Calculated properties

* intermetallic LaY$_2$Al$_3$ (space group P4/mmm, #123): r2SCAN meta-GGA electrons per atom (filled shells, Al 3p) 2.1, band centre from the Fermi level (filled shells, Al 3p) -2.03 eV
* yttrium nickel indium germanide Y$_7$Ni$_5$In$_6$Ge$_3$ (space group P$\bar{6}$, #174): r2SCAN meta-GGA electrons per atom (filled shells, In 5p) 2.3, band centre from the Fermi level (filled shells, In 5p) -2.59 eV, electrons per atom (filled shells, Ge 4s) 1.3, band centre from the Fermi level (filled shells, Ge 4s) -8.83 eV, electrons per atom (filled shells, Ge 4p) 3.2, band centre from the Fermi level (filled shells, Ge 4p) -2.61 eV
* yttrium aluminum selenide Y$_4$AlSe$_3$ (space group Cmmm, #65): r2SCAN+rVV10 electrons per atom (filled shells, Y 4d) 2.1, band centre from the Fermi level (filled shells, Y 4d) -3.11 eV, electrons per atom (filled shells, Al 3p) 2.4, band centre from the Fermi level (filled shells, Al 3p) -1.32 eV, electrons per atom (filled shells, Se 4p) 4.6, band centre from the Fermi level (filled shells, Se 4p) -4.84 eV
* lead copper cobalt fluoride PbCuCo$_2$F$_8$ (space group Cmmm, #65): r2SCAN+U electrons per atom (filled shells, Pb 6s) 1.9, band centre from the valence band top (filled shells, Pb 6s) -5.10 eV, electrons per atom (filled shells, Pb 6p) 0.6, band centre from the valence band top (filled shells, Pb 6p) -4.74 eV, electrons per atom (filled shells, Cu 3d) 9.1, band centre from the valence band top (filled shells, Cu 3d) -1.99 eV
* PbCdGeO$_5$ (space group C2/c, #15): r2SCAN meta-GGA electrons per atom (filled shells, Ge 4s) 0.5, band centre from the valence band top (filled shells, Ge 4s) -6.59 eV, electrons per atom (filled shells, Ge 4p) 1.0, band centre from the valence band top (filled shells, Ge 4p) -3.45 eV, electrons per atom (filled shells, O 2p) 5.0, band centre from the valence band top (filled shells, O 2p) -1.93 eV
* strontium palladium gallium silicide Sr$_2$Pd$_3$Ga$_4$Si (space group P$\bar{4}$m2, #115): r2SCAN meta-GGA electrons per atom (filled shells, Si 3p) 2.9, band centre from the Fermi level (filled shells, Si 3p) -3.53 eV
* half-Heusler HfRhSb (space group F$\bar{4}$3m, #216): r2SCAN meta-GGA electrons per atom (filled shells, Hf 5d) 2.9, band centre from the valence band top (filled shells, Hf 5d) -2.46 eV, electrons per atom (filled shells, Rh 4d) 8.4, band centre from the valence band top (filled shells, Rh 4d) -2.97 eV, electrons per atom (filled shells, Sb 5s) 1.5, band centre from the valence band top (filled shells, Sb 5s) -10.20 eV
* LaTiRh2Al (space group I-4m2): r2SCAN meta-GGA electrons per atom (filled shells, La 5d) 2.1, band centre from the Fermi level (filled shells, La 5d) -2.45 eV, electrons per atom (filled shells, La 4f) 0.2, band centre from the Fermi level (filled shells, La 4f) -2.07 eV, electrons per atom (filled shells, Ti 3d) 2.7, band centre from the Fermi level (filled shells, Ti 3d) -2.25 eV
* intermetallic Nb$_2$W$_3$Mo$_4$ (space group P$\bar{3}$m1, #164): r2SCAN meta-GGA electrons per atom (filled shells, Nb 4d) 4.2, band centre from the Fermi level (filled shells, Nb 4d) -2.57 eV, electrons per atom (filled shells, W 5d) 4.8, band centre from the Fermi level (filled shells, W 5d) -2.74 eV, electrons per atom (filled shells, Mo 4d) 5.2, band centre from the Fermi level (filled shells, Mo 4d) -2.59 eV
* intermetallic Sc$_2$NiPt$_2$Cu (space group Ibam, #72): r2SCAN meta-GGA electrons per atom (filled shells, Sc 3d) 1.8, band centre from the Fermi level (filled shells, Sc 3d) -2.50 eV, electrons per atom (filled shells, Ni 3d) 8.9, band centre from the Fermi level (filled shells, Ni 3d) -1.29 eV, electrons per atom (filled shells, Pt 5d) 9.1, band centre from the Fermi level (filled shells, Pt 5d) -3.76 eV
* AgTe$_2$Se$_3$ (space group I4/mmm, #139): r2SCAN+rVV10 electrons per atom (filled shells, Ag 4d) 9.8, band centre from the Fermi level (filled shells, Ag 4d) -4.05 eV, electrons per atom (filled shells, Te 5s) 1.9, band centre from the Fermi level (filled shells, Te 5s) -11.44 eV, electrons per atom (filled shells, Te 5p) 3.8, band centre from the Fermi level (filled shells, Te 5p) -3.38 eV
* yttrium indium telluride Y$_3$InTe (space group P2$_1$/m, #11): r2SCAN+rVV10 electrons per atom (filled shells, Y 4d) 2.1, band centre from the Fermi level (filled shells, Y 4d) -1.86 eV, electrons per atom (filled shells, In 5s) 1.2, band centre from the Fermi level (filled shells, In 5s) -5.60 eV, electrons per atom (filled shells, In 5p) 2.6, band centre from the Fermi level (filled shells, In 5p) -1.48 eV
* strontium platinum oxide Sr$_2$Pt$_3$O$_8$ (space group R$\bar{3}$m, #166): r2SCAN meta-GGA electrons per atom (filled shells, Pt 5d) 7.6, band centre from the valence band top (filled shells, Pt 5d) -4.23 eV, electrons per atom (filled shells, O 2p) 5.0, band centre from the valence band top (filled shells, O 2p) -4.05 eV
* lanthanum zinc germanide La$_2$Zn$_2$Ge$_3$ (space group Cmcm, #63): r2SCAN meta-GGA electrons per atom (filled shells, Ge 4s) 1.4, band centre from the Fermi level (filled shells, Ge 4s) -8.84 eV, electrons per atom (filled shells, Ge 4p) 3.1, band centre from the Fermi level (filled shells, Ge 4p) -2.99 eV
* lanthanum platinum silicide LaPtSi (space group P2$_1$3, #198): r2SCAN meta-GGA electrons per atom (filled shells, Si 3p) 2.9, band centre from the Fermi level (filled shells, Si 3p) -3.22 eV
* Zr4CN3 (space group R-3m): r2SCAN meta-GGA electrons per atom (filled shells, Zr 4d) 2.5, band centre from the Fermi level (filled shells, Zr 4d) -4.14 eV, electrons per atom (filled shells, C 2p) 3.3, band centre from the Fermi level (filled shells, C 2p) -3.44 eV, electrons per atom (filled shells, N 2p) 4.2, band centre from the Fermi level (filled shells, N 2p) -5.13 eV